Computed values

ordered Sn₀.₅Si₀.₅O₂ (space group P2₁/c, no. 14) by MACE-MPA-0 (machine-learned potential) => unit cell volume (12 atoms) 121.6 Å³
In₃Ga₄P₄As₃ (space group R3m, no. 160) by SevenNet-l3i5 (machine-learned potential) => unit cell volume (hexagonal axes, 42 atoms) 1028 Å³
HfTaB₂P (space group P3m1, no. 156) by r2SCAN => unit cell volume (Z = 1) 61.00 Å³, volume per atom 12.20 Å³
stannic oxide (space group P3₂21, no. 154) by r2SCAN => unit cell volume 150.5 Å³, number of formula units Z 3, volume per atom 16.73 Å³
In₄BN₄As (space group R3m, no. 160) by r²SCAN+rVV10 => unit cell volume (hexagonal axes) 475.8 Å³, number of formula units Z 3, volume per atom 15.86 Å³
Ta3NbSi4 (space group Pmmm) by PBE => unit cell volume 136.5 Å³, number of formula units Z 1
Ca₂TaO₄ (space group I4/mmm, no. 139) by r2SCAN => unit cell volume (14 atoms) 189.6 Å³
HgZn4SeTe4 (space group Cm) by Stillinger-Weber (force field) => unit cell volume (20 atoms) 562.6 Å³, volume per atom 28.13 Å³